Simulation summary

* orthorhombic TcCl₂F₂ [Immm]: r²SCAN+rVV10 mean field temperature 589 K, Curie Weiss temperature -629 K, magnon bandwidth 61 meV, fastest magnon speed 28 km/s, slowest magnon speed 5.7 km/s
* tetragonal lanthanum cobalt palladium nitride La₂CoPdN [P4/mmm]: r²SCAN mean field temperature 746 K, Curie Weiss temperature 411 K, magnon bandwidth 770 meV, fastest magnon speed 66 km/s
* monoclinic nickel titanium telluride NiTi₂Te₄ [C2/m]: r²SCAN mean field temperature 193 K, Curie Weiss temperature -220 K, magnon bandwidth 272 meV
* monoclinic Pb₅Cu(SeO₃)₄Cl₄ [C2/c]: r²SCAN+U mean field temperature 35 K, Curie Weiss temperature -35 K, magnon bandwidth 18 meV, fastest magnon speed 15 km/s
* orthorhombic La₂CoPt intermetallic [Amm2]: r²SCAN mean field temperature 375 K
* tetragonal strontium iron palladium phosphide SrFePdP [P4/nmm]: r²SCAN mean field temperature 487 K, Curie Weiss temperature -1270 K, magnon bandwidth 365 meV, fastest magnon speed 110 km/s
* L10 NiCu [P4/mmm]: r²SCAN mean field temperature 112 K, Curie Weiss temperature 112 K, magnon bandwidth 432 meV
* Ti2VIr [P42/mmc]: r²SCAN mean field temperature 143 K, Curie Weiss temperature 121 K, magnon bandwidth 411 meV
* monoclinic Zr₃Fe intermetallic [C2/m]: r²SCAN mean field temperature 476 K, Curie Weiss temperature 256 K, magnon bandwidth 315 meV, fastest magnon speed 71 km/s
* tetragonal CrRh₁₂Pt₃ intermetallic [P4/mmm]: r²SCAN mean field temperature 660 K, Curie Weiss temperature 660 K, magnon bandwidth 209 meV
* tetragonal Cs₃Ru₂OCl₁₀ [I4/mmm]: r²SCAN mean field temperature 928 K, Curie Weiss temperature -812 K
* orthorhombic indium vanadium oxide InV₂O₅ [Cmcm]: r²SCAN mean field temperature 365 K, Curie Weiss temperature 365 K, magnon bandwidth 250 meV
* monoclinic lanthanum iron carbide La₂Fe₂C₃ [C2/m]: r²SCAN (remark: The state that began with all its spins parallel has lost its moments, and lies 112 meV per spin above this order in r2SCAN, which is far less than parallel spins do in the model. So its spins don't follow the model, and none of these values can be relied on) mean field temperature 880 K, Curie Weiss temperature -1430 K, magnon bandwidth 275 meV, fastest magnon speed 120 km/s
* MnGa2MoO8 [Cmmm]: r²SCAN+U mean field temperature 15 K, Curie Weiss temperature -16 K
* cubic Sc₆BBi₂ [Fm3̄m]: r²SCAN mean field temperature 606 K, Curie Weiss temperature 606 K, magnon bandwidth 620 meV